DFT results

formula, symmetry, method, result
Sr2PtGa3, No. 25, r2SCAN, conventional cell volume 149.3 Å³; number of formula units Z 1; volume per atom 24.88 Å³
Ta3WCo6, No. 1, PET-OMat-S (machine-learned potential), conventional cell volume (Z = 1) 132.3 Å³; volume per atom 13.23 Å³
CaMg4O5, C2/m, r2SCAN, conventional cell volume (20 atoms) 204.8 Å³; volume per atom 10.24 Å³
BaSr2Zn3O6, C2, MACE-MPA-0 (machine-learned potential), conventional cell volume 394.5 Å³; number of atoms in the cell 24
GaAl4As4Bi, No. 160, GFN1-xTB (tight binding), "conventional cell volume (hexagonal axes, Z = 3) 738.5 Å³"
Sr2ZnPBi, No. 11, LDA, conventional cell volume 288.7 Å³; number of atoms in the cell 10; volume per atom 28.87 Å³
LiFe2IO6, No. 146, r2SCAN+rVV10, "conventional cell volume (hexagonal axes, 30 atoms) 336.4 Å³; volume per atom 11.21 Å³"
PtAg5, No. 65, HSE06, conventional cell volume (Z = 2) 205.6 Å³; volume per atom 17.13 Å³
HfTa3Mn4, No. 123, r2SCAN, conventional cell volume (8 atoms) 115.5 Å³
ordered Zr1.5Ti0.5PSe2, No. 6, r2SCAN+D3(BJ), conventional cell volume (10 atoms) 214.6 Å³; volume per atom 21.46 Å³
Ca2ZnO3, No. 71, r2SCAN, conventional cell volume (Z = 2) 148.3 Å³
Mo3Al4B2, No. 11, r2SCAN, conventional cell volume 235.1 Å³; number of formula units Z 2
AgCu5, No. 123, EAM (force field), conventional cell volume (Z = 1) 76.65 Å³
C8H6N2O2Te4, No. 2, rVV10, conventional cell volume (22 atoms) 321.2 Å³
YIrTe, No. 216, r2SCAN, conventional cell volume (12 atoms) 278.4 Å³
antifluorite magnesium silicide, -, AM05, conventional cell volume 253.4 Å³; number of formula units Z 4; volume per atom 21.12 Å³
Sr2H2O2ClBr, No. 156, AM05, conventional cell volume (Z = 1) 153.7 Å³; volume per atom 19.21 Å³
Ta2CuAl3, No. 166, MACE-MPA-0 (machine-learned potential), conventional cell volume (hexagonal axes) 270.1 Å³; number of atoms in the cell 18; volume per atom 15.01 Å³
LiV2F7, C2221, r2SCAN+rVV10, conventional cell volume (40 atoms) 437.2 Å³
CdCoS2, No. 166, r2SCAN+rVV10, "conventional cell volume (hexagonal axes, 12 atoms) 208.4 Å³"
ordered Mg0.125Zn0.875Se, No. 216, r2SCAN, conventional cell volume 1482 Å³; number of atoms in the cell 64; volume per atom 23.16 Å³
Co2Al, No. 194, EAM (force field), conventional cell volume 75.60 Å³; number of formula units Z 2; volume per atom 12.60 Å³
TiCuSn4, No. 124, r2SCAN, conventional cell volume 255.0 Å³; number of atoms in the cell 12; volume per atom 21.25 Å³
MnSiGe, No. 42, LDA, conventional cell volume 145.4 Å³; number of formula units Z 4
Gd4BiSbS4, No. 123, MACE-MPA-0 (machine-learned potential), conventional cell volume (10 atoms) 277.2 Å³
Cd4ZnSTe4, No. 160, r2SCAN+SOC, conventional cell volume (hexagonal axes) 954.0 Å³; number of formula units Z 3
Mn2Fe5Co, No. 156, PBEsol, conventional cell volume (Z = 1) 79.30 Å³
AgIn, No. 123, r2SCAN, conventional cell volume 40.87 Å³; number of atoms in the cell 2
LiInF4, No. 60, r2SCAN, conventional cell volume (24 atoms) 276.7 Å³; volume per atom 11.53 Å³
Bi3AuSe2, No. 164, r2SCAN, conventional cell volume 342.7 Å³; number of atoms in the cell 12; volume per atom 28.56 Å³
Pt3Zn, No. 139, r2SCAN, conventional cell volume (8 atoms) 119.0 Å³
Ba2ZrTiO6, No. 225, r2SCAN, conventional cell volume 549.6 Å³; number of formula units Z 4